DFT-r2SCAN run on Ba2Ca6Ir [#225] finished: net magnetic moment μ = 0.13 μB per atom
r2SCAN+U run on silver cobalt oxide (AgCoO2) [#194], at 600 K finished: phonon frequency at which cumulative κ_lat reaches 50% of the total = 162 cm-1, phonon frequency at which cumulative κ_lat reaches 90% of the total = 333 cm-1
DFT-HSE06 run on Ag2In, (101) film, about 8 Å thick ({610} on the underlying cubic axes) finished: electron work function = 4.23 eV
DFT-r2SCAN run on Sr2V5O9 [#123] (remark: the magnetic order is undecided) finished: maximum on-site magnetic moment = 0.77 μ_B, magnetisation μ_0M = 0.01 T, abs(P(E_F)) = 29 %